* NbMn2Ga (space group Fm-3m), on the lattice of MoMn2Ga: PBEsol+DMFT electronic heat capacity coefficient γ 53.44 mJ/(mol K²)
* monoclinic WIr₃Co₂ (space group #12), uniaxial strain ε = -1.5% along [001]: PBEsol+DMFT electronic heat capacity coefficient γ 22.992 mJ/(mol K²)
* SrTi2C2 (space group I4/mmm): PBEsol+DMFT electronic heat capacity coefficient γ 6.205 mJ/(mol K²)
* rhombohedral Fe₂Co₅ (space group #166): PBEsol+DMFT electronic heat capacity coefficient γ 101.64 mJ/(mol K²)
* tetragonal Ti₄FeZn (space group #123), (1 1 0) surface, slab thickness = 4.2 Å: PBEsol+DMFT electronic heat capacity coefficient γ 44.460 mJ/(mol K²)
* tetragonal CaNiO₂ (space group #123), external pressure of 12 GPa: PBEsol+DMFT electronic heat capacity coefficient γ 30.956 mJ/(mol K²)
* CuMoO4-III (space group P-1), (100) surface, 13.9 Å film: PBEsol+DMFT (remark: not the ground state) electronic heat capacity coefficient γ 30.726 mJ/(mol K²)
* Ti6CuTe2, (10-10) film, about 12 Å thick (on the ordered crystal's own axes), with Zr for the outermost Ti: PBEsol+DMFT electronic heat capacity coefficient γ 39.717 mJ/(mol K²)
* B19 TiAu (space group #51), (001)-plane biaxial strain: +1.5%, cell clamped out of plane: PBEsol+DMFT electronic heat capacity coefficient γ 16.656 mJ/(mol K²)
* rhombohedral perovskite LaCuO₃, uniaxial strain ε = -1% along [0001]: PBEsol+DMFT electronic heat capacity coefficient γ 3.685 mJ/(mol K²)
* tetragonal TaWNb₂Si₄P₄ (space group #107): PBEsol+DMFT electronic heat capacity coefficient γ 6.41 mJ/(mol K²)
* monoclinic Ta₄RuCo₇ (space group #10): PBEsol+DMFT electronic heat capacity coefficient γ 60.01 mJ/(mol K²)
* Na2NiCuAs2 (space group P-6m2): PBEsol+DMFT electronic heat capacity coefficient γ 8.334 mJ/(mol K²)
* trigonal HfCr₃Al₂C₂ (space group #156): PBEsol+DMFT electronic heat capacity coefficient γ 15.456 mJ/(mol K²)
* orthorhombic NiCuAl (space group #74): PBEsol+DMFT electronic heat capacity coefficient γ 4.818 mJ/(mol K²)
* orthorhombic MgNiGaO₄ (space group #74), (100) plane strained biaxially by +0.5%: PBEsol+DMFT electronic heat capacity coefficient γ 26.936 mJ/(mol K²)